Computed values

PdHf2As4 (P-4m2) was studied in PET-OMAD-S (machine-learned potential), where its volume of the unit cell equals 128.1 Å³ and its number of atoms in the cell equals 7.
WVO5 (I4mm) was studied in MACE-MPA-0 (machine-learned potential), where its volume of the unit cell equals 244.4 Å³, its number of atoms in the cell equals 14 and its volume per atom equals 17.46 Å³.
Co2CdMg3Te6 (Pm) was studied in SevenNet-l3i5 (machine-learned potential), where its volume of the unit cell equals 366.7 Å³ and its number of formula units Z equals 1.
Within r2SCAN+rVV10, AcS2H (P21/c) is found to have a volume of the unit cell of 398.9 Å³ and a number of atoms in the cell of 16.
Within PBEsol, MnSiN2 (Pna21) is found to have a volume of the unit cell of 166.4 Å³ and a number of formula units Z of 4.
Within r2SCAN, Y12Ni6Bi (Im-3) is found to have a volume of the unit cell (Z = 2) of 934.0 Å³ and a volume per atom of 24.58 Å³.
cubic FeS2 was studied in r2SCAN0, where its volume of the unit cell equals 163.1 Å³ and its number of atoms in the cell equals 12.
C10H4F2O2Te (Pnma) was studied in HSE06+D3, where its volume of the unit cell equals 951.0 Å³ and its number of atoms in the cell equals 76.
Within HSE06, CuTi (Pmma) (remark: doubtful) is found to have a volume of the unit cell (4 atoms) of 58.16 Å³.
ordered BSe0.2S0.8 (P-1) was studied in r2SCAN, where its volume of the unit cell (20 atoms) equals 300.8 Å³.
CaKI2Br (Cmcm) was studied in r2SCAN+rVV10, where its volume of the unit cell (Z = 4) equals 731.8 Å³.
Within r2SCAN, AlGa5P4As2 (Cm) is found to have a volume of the unit cell (24 atoms) of 506.2 Å³ and a volume per atom of 21.09 Å³.
Within r2SCAN+D3(BJ), V3S2 (I4/mmm) is found to have a volume of the unit cell (Z = 2) of 142.7 Å³.
Pd2ZrSi2 (I4/mmm) was studied in PET-OMAD-S (machine-learned potential), where its volume of the unit cell (10 atoms) equals 154.7 Å³ and its volume per atom equals 15.47 Å³.
Within MACE-MPA-0 (machine-learned potential), In2CdGeO6 (P-6m2) is found to have a volume of the unit cell (Z = 1) of 138.1 Å³.
Within r2SCAN, B11 AgZr is found to have a volume of the unit cell of 80.00 Å³ and a number of atoms in the cell of 4.
Within PBEsol, CoNi (P4/nmm) is found to have a volume of the unit cell of 41.41 Å³, a number of formula units Z of 2 and a volume per atom of 10.35 Å³.
Within r2SCAN, GaAuZr (P-6m2) is found to have a volume of the unit cell of 111.1 Å³ and a number of atoms in the cell of 6.
Ag3Ca4 (R-3m) was studied in r2SCAN, where its volume of the unit cell (hexagonal axes) equals 595.4 Å³, its number of atoms in the cell equals 21 and its volume per atom equals 28.35 Å³.
Within r2SCAN, GaPr4La2Li2 (I4/mmm) is found to have a volume of the unit cell (18 atoms) of 568.4 Å³.
Ti2BiNaO6 (Imm2) was studied in PBEsol, where its volume of the unit cell equals 228.0 Å³ and its number of formula units Z equals 2.
Within LDA, LiNb (Pm-3m) is found to have a volume of the unit cell (Z = 1) of 28.89 Å³.
Al2AsP (P-4m2) was studied in PBEsol, where its volume of the unit cell equals 87.84 Å³, its number of formula units Z equals 1 and its volume per atom equals 21.96 Å³.
BaTeSe2 (C222) was studied in r2SCAN+rVV10, where its volume of the unit cell (16 atoms) equals 568.0 Å³ and its volume per atom equals 35.50 Å³.
PdNiCoRuSi8 (R3m) was studied in PBE, where its volume of the unit cell (hexagonal axes) equals 516.8 Å³ and its number of atoms in the cell equals 36.
Within LDA, 2H-MoTe2 (P63/mmc) is found to have a volume of the unit cell (6 atoms) of 148.7 Å³.
CaBaTe2 (R-3m) was studied in r2SCAN+rVV10, where its volume of the unit cell (hexagonal axes) equals 447.5 Å³ and its number of formula units Z equals 3.
Within r2SCAN, In2Ga3Y3N8 (P2/m) is found to have a volume of the unit cell (16 atoms) of 202.6 Å³.
PtCo2W (Cmcm) was studied in r2SCAN, where its volume of the unit cell (Z = 4) equals 202.3 Å³.
Within PBEsol, SnAgPdBaGe (Imm2) is found to have a volume of the unit cell (10 atoms) of 231.6 Å³.
W2TiTa3C3 (P3m1) was studied in r2SCAN, where its volume of the unit cell (9 atoms) equals 118.4 Å³.
Within r2SCAN, NbLi2AsO6 (R-3) is found to have a volume of the unit cell (hexagonal axes, Z = 3) of 286.6 Å³.